Calculated properties

InGaAlN3 [P21]
functional: GGA-PBEsol
volume of the unit cell: 146.7 Å³
number of formula units Z: 2

Ga4Al2N3As3 [R3]
functional: GGA-PBEsol
unit-cell volume (hexagonal axes): 586.2 Å³
number of atoms in the cell: 36

LaNi2Pd3 [P6/mmm]
functional: r²SCAN
unit cell volume (6 atoms): 100.7 Å³

Pb2In2O5 [P4/mmm]
functional: LDA
unit-cell volume: 134.0 Å³
number of atoms in the cell: 9